Computed values

Co2 Ge1 La1 Si1 (I4mm, no. 107) | LDA | density of states within about 0.2 eV of the Fermi level: 0.862 states/eV per atom
WSi₂N₄/MoTeS heterobilayer | r²SCAN+rVV10 | binding energy: 19.7 meV/Å² | spacing: 3.30 Å | interface dipole: -0.124 eV
BaCd2Ge2 (I4/mmm) | r²SCAN + SOC (remark: The undoped crystal's own electrons and holes change the coefficient by 10 μV/K or more up to 10²¹ per cm³ at 300 K, up to 10²¹ at 600 K and up to 10²¹ at 900 K, and the second set's often at heavier doping and lower temperature too. Those values, of which some even have their sign reversed, hang on the overlap, and on giving electrons and holes the same relaxation time. r2SCAN can close a real gap) | undoped Seebeck coefficient (a, 300 K): 4 μV/K | undoped Seebeck coefficient (a, 600 K): 6 μV/K | undoped Seebeck coefficient (a, 900 K): 5 μV/K | undoped Seebeck coefficient (c, 300 K): -6 μV/K | undoped Seebeck coefficient (c, 600 K): -21 μV/K | undoped Seebeck coefficient (c, 900 K): -39 μV/K
Ac2 Sb1 Te6 Tl3 (C2/m, no. 12) | r²SCAN+rVV10 | field gradient Vzz (Ac): 6.93 ×10²¹ V/m² | field gradient's asymmetry (Ac): 0.21 | field gradient Vzz (Sb): -4.32 ×10²¹ V/m² | field gradient's asymmetry (Sb): 0.45 | quadrupole coupling size (Sb): 56.7 MHz | highest NQR line (Sb): 16.4 MHz
Al4 Au3 Ba2 Mg1 (P4̄m2, no. 115) | r2SCAN | colour CIELAB (L*): 80 | colour CIELAB (a*): -2 | colour CIELAB (b*): 7 | colour CIELAB (C*): 7
K1 Mg1 O9 P3 (R3, no. 146) | r2SCAN | electrons per atom (filled shells, K 3p): 6.0 | band centre from the valence band top (filled shells, K 3p): -10.44 eV | electrons per atom (filled shells, P 3p): 1.1 | band centre from the valence band top (filled shells, P 3p): -5.20 eV | electrons per atom (filled shells, O 2p): 5.1 | band centre from the valence band top (filled shells, O 2p): -2.51 eV
InAlAs (In fraction 0.75)/In₀.₈₇₅Al₀.₁₂₅As₀.₃₇₅P₀.₆₂₅, coherently strained to (110)-oriented InP | HSE06 + SOC | electron barrier from the first layer into the second: 0.0691 eV | hole barrier from the first layer into the second: 0.258 eV | computed first layer's gap: 0.900 eV | computed second layer's gap: 1.23 eV
Mn4 Sc1 Ta1 (R3m, no. 160) | r2SCAN | interband ε2 (3 eV): 18 | interband ε2 (5 eV): 9.8
La₀.₅Bi₀.₅Ga₀.₇₅In₀.₂₅O₃/LaGaO₃, coherently strained to (001)-oriented La₀.₅Bi₀.₅Ga₀.₇₅In₀.₂₅O₃ | a dielectric-dependent hybrid + SOC (remark: this method failed a lab check: barrier for electrons) | electron barrier from the first layer into the second: 0.917 eV
Ti₀.₅Zr₀.₅S₃ (P2₁/m, no. 11), random-alloy phase | HSE06 | gaps to the conduction edge at other points (near k = (0.22, 0, −0.02)): 1.78 eV | gaps to the conduction edge at other points (zone-boundary point k = (0.5, 0, −0.5)): 1.90 eV | gaps to the conduction edge at other points (zone-boundary point k = (0.5, 0, 0)): 1.91 eV
Ba1 Pt2 Sn1 Zn1 (I4̄m2, no. 119) | r2SCAN | quadrupole coupling size (Zn): 6.15 MHz | highest NQR line (Zn): 1.85 MHz | field gradient Vzz (Sn): -8.08 ×10²¹ V/m² | field gradient's asymmetry (Sn): 0.00
Ca3 Mn1 O6 Zn1 (R3̄c, no. 167) | r²SCAN+U | bulk modulus: 136 GPa
InAl3NAs3 (Pmm2) | r2SCAN | volume: 20.0 Å³/atom
Ca3Th2UN6 (C2/m) | r2SCAN | states at the Fermi level: 0.33 per eV per atom
Al1 In1 S2 Se1 (Cmc2₁, no. 36), at 300 K | r²SCAN+rVV10 | median speed (heat carriers along the worst direction): 1.5 km/s | median lifetime (heat carriers along the worst direction): 70 ps
RbOH·H₂O (Cmc2₁, no. 36), substitutional Ba on the Rb site (Ba_Rb), in the growth that favours it most | r²SCAN with HSE06 band edges | formation energy with Fermi level at valence band top (charge +1): -2.62 eV | formation energy with Fermi level at valence band top (charge 0): 3.37 eV
La2PdZn4Al3 (P-4m2) | r2SCAN | electrons per atom (filled shells, La 5d): 2.4 | band centre from the Fermi level (filled shells, La 5d): -2.11 eV | electrons per atom (filled shells, La 4f): 0.2 | band centre from the Fermi level (filled shells, La 4f): -1.53 eV | electrons per atom (filled shells, Pd 4d): 9.4 | band centre from the Fermi level (filled shells, Pd 4d): -3.03 eV
As6 H4 Mg7 O24 (P1̄, no. 2) | r2SCAN | mean Bader basin volume (Mg): 4.9 Å³ | mean Bader basin volume (H): 1.2 Å³ | mean Bader basin volume (As): 7.4 Å³ | mean Bader basin volume (O): 15.4 Å³
Ba1 Co2 Ga2 (Fddd, no. 70) | r2SCAN (remark: The state that began with all its spins parallel has lost its moments, and lies 53 meV per spin above this order in r2SCAN, which is far less than parallel spins do in the model. So its spins don't follow the model, and none of these values can be relied on) | Neel temperature: 223 K | mean field temperature: 442 K | Curie Weiss temperature: -742 K | magnon bandwidth: 311 meV | fastest magnon speed: 120 km/s
Ca3V2Cu2P4 (P-3m1) | r2SCAN | volume: 18.4 Å³/atom
ordered Mg₀.₁₂₅Cd₀.₈₇₅S₀.₁₂₅Se₀.₈₇₅ (P3m1, no. 156), substitutional Zn on the Cd site (Zn_Cd) (site 6 of 7), 1 in 21 | HSE06 (remark: doubtful: it includes the strain energy of another functional's geometry) | substitution energy: -0.17 eV
FeAl₃ (iron trialuminide) (P4₂/mnm, no. 136) | HSE06 | computed least direct gap: 1.40 eV | computed band gap with spin-orbit coupling: 0.66 eV
Br2 C18 F10 N2 S2 (P2₁/c, no. 14) | r²SCAN+rVV10 | nearest neighbours (C–N): 1.31 Å | nearest neighbours (C–F): 1.33 Å | nearest neighbours (C–C): 1.38 Å | nearest neighbours (C–S): 1.72 Å | nearest neighbours (C–Br): 1.86 Å
V6AlZn (Amm2) | PBEsol | density of states within about 0.2 eV of the Fermi level: 0.914 states/eV per atom | shear modulus (Hill average): 55.74 GPa | Young's modulus (Hill average): 151.2 GPa | Poisson's ratio (Hill average): 0.356 | longitudinal speed of sound in a polycrystal: 6.327 km/s | transverse speed of sound in a polycrystal: 2.989 km/s